When CdSb2O4 (space group P42/mbc) (temperature: 900, carriers: holes, doping: 19) is calculated with DFT (r2SCAN), the AMSET hole mobility along the second-best axis at 900 K is 0.0 cm²/(V s), the relative contribution of polar optical phonons to hole scattering in the pure crystal at 900 K is 98 %, the inverse hole lifetime due to polar phonons in the impurity-free crystal at 900 K is 1262.6 per ps, the μ_h (p = 10¹⁹ cm⁻³, 900 K, AMSET) is 0.0 cm²/(V s), the AMSET electrical conductivity at 900 K for a hole concentration of 10¹⁹ cm⁻³ is 1 S/cm and the peak thermoelectric power factor (PF) for holes along the most favorable axis calculated with AMSET at 900 K is 2.8 μW/(cm K²).